- amorphous tantalum-copper-nitrogen (51 at.% Ta, 27 at.% Cu and 22 at.% N): r2SCAN (remark: a learned potential made the glass; this method failed its lab check) total thermal conductivity k (600 K) 7.69 W/m-K
- Sn$_{2}$HfPbO$_{6}$ (R3): r²SCAN+rVV10 average electron effective mass 1.72 m_e
- KNaMnO$_{2}$ (Cccm): r2SCAN mean atomic spin moment of manganese including its induced spin density 4.83 μB
- CaGeO$_{3}$ wollastonite (P$\bar{1}$): r2SCAN maximum polar LO phonon wavenumber 957 cm^-1
- TaNi$_{4}$Al$_{5}$ (P4/mmm), +1.5% (001) biaxial strain, out-of-plane dimension fixed: PBEsol calculated E$_{g}$ 0.00 eV
- MoSi2-type Zr$_{2}$Pd, (101) surface, outermost layer half a plane of Pd, subsurface Zr: r2SCAN outward displacement of the outermost Pd atoms relative to the slab centre -0.29 Å
- Ag3AuZn2O8 (P-1): HSE06 mean atomic volume 11.8 Å³/atom
- BaAg2GeSe2S2 (C2): r²SCAN+rVV10 C$_{11}$ 55.5 GPa, C$_{12}$ 36.9 GPa, C$_{13}$ 23.0 GPa, C$_{22}$ 101 GPa, C$_{23}$ 42.3 GPa, C$_{33}$ 58.2 GPa
- Pd8SnGe2 (C2/m): r2SCAN Bader partial charge averaged over Pd sites -0.23 e, Bader partial charge averaged over Sn sites 0.78 e, Bader partial charge averaged over Ge sites 0.53 e
- Cs4F12KZn3 (Im-3m): r2SCAN reflectance dip wavelength 400 nm, reflectance at the dip 1 %
- Li$_{3}$O (P$\bar{3}$m1): r2SCAN heat of formation -1.47 eV atom⁻¹
- monoclinic Cu$_{2}$GeS$_{3}$, at a temperature of 300 K: r2SCAN median heat-carrier MFP 140 nm, median velocity of the phonons responsible for heat conduction 2.7 km s⁻¹, κ-weighted median phonon relaxation time 44 ps